HSE06 hybrid DFT predicts that InGa2Al3Sb6 in P3m1 has a lowest optical phonon frequency at Γ (imaginary shown as negative) of 30.28 cm-1.
PET-MAD-S 1.6 (machine-learned potential) predicts that RaSnO3 in Pm-3m has a lowest optical phonon frequency at Γ (imaginary shown as negative) of 113.6 cm-1.
PET-OMat-S+D3(BJ) (machine-learned potential) predicts that SnH4 in C2/c (at 2 GPa) has a lowest optical phonon frequency at Γ (imaginary shown as negative) of 54.17 cm-1.
DFT (PBEsol) gives AgSF6 in Fm-3m a lowest optical phonon frequency at Γ (imaginary shown as negative) of 27.64 cm-1.
HSE06 hybrid DFT gives CsCl-type RuSi in Pm-3m (-3.6% uniaxial strain along [111]) a lowest optical phonon frequency at Γ (imaginary shown as negative) of 186.5 cm-1.
DFT (PBEsol) gives GaB2P3 in Imm2 a lowest optical phonon frequency at Γ (imaginary shown as negative) of 135.4 cm-1.
DFT (PBEsol) predicts that Pd2Ga2Al in P-3m1 has a lowest optical phonon frequency at Γ (imaginary shown as negative) of 115.8 cm-1, a phonon-limited in-plane resistivity ρab at room temperature of 9.031 micro-ohm cm, a ρph(300 K) along c of 11.71 micro-ohm cm, an electron-phonon coupling parameter of 0.278 and an electronic mean free path at room temperature of 15.32 nm.
DFT (PBEsol) gives LiHgBiF6 in P3 a lowest optical phonon frequency at Γ (imaginary shown as negative) of 57.38 cm-1, an average electronic part of the relative permittivity of 3.479, an isotropically averaged refractive index n(λ → ∞) of 1.865 and a birefringence Δn (ne − no) of 0.046.
DFT (PBEsol) gives CaB2S4 in I4/m a lowest optical phonon frequency at Γ (imaginary shown as negative) of -118.0 cm-1.
PET-OMat-S (machine-learned potential) predicts that Ta3PdZn2 in P4/mmm has a lowest optical phonon frequency at Γ (imaginary shown as negative) of 75.81 cm-1.
DFT (PBEsol) gives InCoSb in F-43m a lowest optical phonon frequency at Γ (imaginary shown as negative) of 144.8 cm-1.
DFT (PBEsol) gives Ca3Re2O7 in I4/mmm a lowest optical phonon frequency at Γ (imaginary shown as negative) of -151.9 cm-1.
DFT (PBEsol) gives Ba2LaSbO6 in Fm-3m (on the lattice of Ba2YSbO6) a lowest optical phonon frequency at Γ (imaginary shown as negative) of -153.1 cm-1, an average electronic part of the relative permittivity of 4.401, an isotropically averaged refractive index n(λ → ∞) of 2.098 and a birefringence Δn (ne − no) of 0.000.
DFT (PBEsol) gives W2ZnS4 in Fd-3m a lowest optical phonon frequency at Γ (imaginary shown as negative) of -301.2 cm-1.
DFT (PBEsol) gives Ni3NCl2I in Pm a lowest optical phonon frequency at Γ (imaginary shown as negative) of 62.73 cm-1.
r2SCAN meta-GGA gives MgP4 in P21/c (at 10 GPa) a lowest optical phonon frequency at Γ (imaginary shown as negative) of 133.8 cm-1.